Simulation summary

MoSiP3O11 (R-3c, rhombohedral), calculated at 300 K by r2SCAN+U -> lattice thermal conductivity within one 100 nm grain (a) 2.6 W/(m K), lattice thermal conductivity within one 100 nm grain (b) 2.6 W/(m K), lattice thermal conductivity within one 100 nm grain (c) 3.0 W/(m K)